Simulation summary

Q: What does r2SCAN+rVV10 give for NpPuO6 in P-1?
A: The absolute value of the spin moment μS at the Np site (SOC included) is 0.78 μ_B and the absolute value of the spin moment μS at the Pu site (SOC included) is 1.58 μ_B.

Task: estimate the r2SCAN result for orthorhombic Na2RaSn in Pmmn.
Answer: principal component of the electric field gradient at the tin site 5.88 ×10²¹ V/m² and quadrupole asymmetry parameter for tin 0.09

Q: What does HSE06 give for trigonal TiNbNi2Zn2 in P-3m1 ([1-100] axis strained uniaxially by -1%)?
A: The near-Fermi-level density of states (DOS, window half-width ≈ 0.2 eV) is 0.357 states/eV per atom, the elastic strain energy is 0.891 meV per atom and the uniaxial normal stress (compression negative) is -2.086 GPa.

Task: estimate the r2SCAN+D3(BJ) result for pyrite-type SiN2 ([111] axis strained uniaxially by +1%).
Answer: lowest zone-center optical phonon frequency (negative if imaginary) 418.7 cm-1, mean electronic dielectric constant ε∞ 5.203, isotropically averaged refractive index n(λ → ∞) 2.281 and birefringence (ne − no) 0.014

Task: estimate the PBEsol+DMFT result for monoclinic Sr2MnWO6 in P21/c ((100) in-plane biaxial strain of +0.8%) (remark: not the ground state).
Answer: maximum PM-phase persistent d-shell moment 4.803 μ_B and largest instantaneous d-electron local moment 4.824 μ_B

Task: estimate the r2SCAN result for chalcopyrite CuAlS2 in I-42d.
Answer: temperature coefficient of the band gap at 300 K -0.45 meV/K, zero-point renormalization of the band gap -122 meV, ΔEg at 300 K relative to the static-lattice gap -202 meV, ΔEg (0 K → 300 K) -80 meV and Tr(ε∞)/3 6.00

Q: What does HSE06 give for triclinic Zn2GaF8 in P-1?
A: The theoretical VBM–CBM gap is 0.35 eV.

Task: estimate the PET-OMat-S (machine-learned potential) result for BaFe2SbAs in I4mm (on the lattice of BaMn2SbAs).
Answer: lowest zone-center optical phonon frequency (negative if imaginary) 74.79 cm-1

Task: estimate the r2SCAN+rVV10 result for Pm-3m TlCl(100) on Pm-3m CsCl(110).
Answer: work of separation W_sep 0.197 J/m2, minimum distance across the interface d_min 3.11 Å and potential step due to the interface dipole 0.424 eV

Q: What does r2SCAN give for CuGa2SeS3 in P1?
A: The stiffness coefficient c45 is -0.6 GPa, the stiffness coefficient c46 is -0.6 GPa and the stiffness coefficient c56 is 1.7 GPa.

Q: What does r2SCAN give for cubic V3AuC in Pm-3m?
A: The modulus of rigidity is 128 GPa, the elastic modulus is 315 GPa, the ν is 0.23, the density is 9.30 g/cc, the bulk modulus under hydrostatic loading is 193 GPa and the universal anisotropy is 0.18.

Task: estimate the r2SCAN+rVV10 with HSE06 band edges result for monoclinic HfS3(001) on rock-salt LiF(100).
Answer: VBO (HfS3 − LiF) 2.80 eV and CBO (HfS3 − LiF) -7.11 eV

Q: What does r2SCAN give for orthorhombic Ca3CuAu6Ge4 in Imm2?
A: The ε1 at 633 nm is -1.0 and the Im(ε) at 633 nm is 20.

Task: estimate the r2SCAN result for the (010) surface of Sc5Zr4N10 in C2/m (ending in Sc5Zr4N10 over Sc5Zr4N10).
Answer: isotropic surface stress f (tensile positive) 2.9 N/m

Task: estimate the r2SCAN+rVV10 result for monoclinic In2Sn2S5 in C2/m.
Answer: number of electrons in occupied 5s states per In atom 1.0, In 5s-band center vs. VBM (occupied states) -7.73 eV, number of electrons in occupied 5p states per In atom 1.5, number of electrons in occupied 5s states per Sn atom 1.9, Sn 5s-band center vs. VBM (occupied states) -5.86 eV and number of electrons in occupied 5p states per Sn atom 1.6

Q: What does HSE06, with r2SCAN's spin-orbit correction give for monoclinic RbNbCl6 in C2/c?
A: The theoretical bandgap of the photodiode absorber is 3.30 eV.